Calculated properties

At the r²SCAN+SOC level, Ni4Rh4Zn (I4/mmm) shows an orbital moments (spins along c, Ni) of 0.050 μB and an orbital moments (spins along a, Ni) of 0.053 μB.
At the r²SCAN+SOC level, Ti3FePd2Al3 (P-62m) shows an orbital moments (spins along c, Ti) of -0.005 μB, an orbital moments (spins along c, Pd) of 0.005 μB, an orbital moments (spins along a, Ti) of -0.001 μB and an orbital moments (spins along a, Pd) of 0.005 μB.
At the r²SCAN+SOC level, Zr2VPt (P4/mmm) shows an orbital moments (spins along c, Zr) of -0.002 μB and an orbital moments (spins along c, V) of -0.038 μB.
At the r²SCAN+SOC level, LaMnNiP2 (I-4m2) shows an orbital moments (spins along c, Ni) of 0.004 μB and an orbital moments (spins along a, Ni) of 0.009 μB.
At the r²SCAN+SOC level, CoNi3 (I4/mmm) shows an orbital moments (spins along c, Co) of 0.082 μB and an orbital moments (spins along a, Co) of 0.071 μB.
At the r²SCAN+SOC level, HfNiPt6 (P4/mmm) shows an orbital moments (spins along c, Ni) of 0.061 μB and an orbital moments (spins along a, Ni) of 0.058 μB.
According to r²SCAN+SOC, Ti3V (Fm-3m) has an orbital moments (spins along b, V) of -0.023 μB and an orbital moments (spins along [1 0 −1], V) of -0.023 μB.
At the r²SCAN+SOC level, CrNbO4 (P2/c) shows an orbital moments (spins along b, Cr) of -0.028 μB.